Simulation summary

compound	symmetry	theory	result
SnCsTeS2	P1	DFT-r2SCAN	unit cell volume 372.3 Å³; number of atoms in the cell 10; volume per atom 37.23 Å³
Ga2Al3YN6	P3m1	DFT-r2SCAN	unit cell volume (12 atoms) 115.8 Å³
ZrAgTlSeS2	P2_1/m	DFT-r2SCAN	unit cell volume (12 atoms) 292.0 Å³; volume per atom 24.33 Å³
BaGa2As2	P21/c	CHGNet 0.3.0 (machine-learned potential)	unit cell volume (20 atoms) 548.2 Å³
V4Ru3Rh	P4/mmm	DFT-r2SCAN	unit cell volume 108.5 Å³; number of atoms in the cell 8; volume per atom 13.56 Å³
Pd3MoSi5	P3m1	DFT-HSE06	unit cell volume (9 atoms) 143.8 Å³; volume per atom 15.98 Å³
ScTaO4	I41md	DFT-r2SCAN	unit cell volume (24 atoms) 284.6 Å³
SnAgP14	Pnma	DFT-r2SCAN	unit cell volume (64 atoms) 1405 Å³; volume per atom 21.95 Å³
AgCuMg2Ba2	Imma	DFT-PBEsol	unit cell volume (Z = 4) 700.9 Å³
Nb4CuTe2Se6	C2/m	DFT-r2SCAN	unit cell volume (26 atoms) 594.4 Å³
PtLa2Ge	P2_1/m	DFT-r2SCAN	unit cell volume (8 atoms) 213.9 Å³
WYO4	Cmmm	DFT-r2SCAN	unit cell volume (12 atoms) 156.4 Å³
InRbCs2F6	Fm-3m	DFT-r2SCAN	unit cell volume (Z = 4) 847.5 Å³
Al2STe2	Imm2	DFT-HSE06	unit cell volume (10 atoms) 297.0 Å³
Ga5P2Sb3	Imm2	DFT-PBEsol	unit cell volume 496.2 Å³; number of atoms in the cell 20
LaRh2Si2C	I4/mmm	r2SCAN+SOC	unit cell volume 194.9 Å³; number of formula units Z 2